Formula; Symmetry; Method; Result
InAgCuMg; #216; DFT (r2SCAN); "volume of the conventional unit cell 275.8 Å³; number of atoms in the cell 16; volume per atom 17.24 Å³"
TiZrTe4; #10; HSE06+D3(BJ); "volume of the conventional unit cell 156.5 Å³; number of atoms in the cell 6"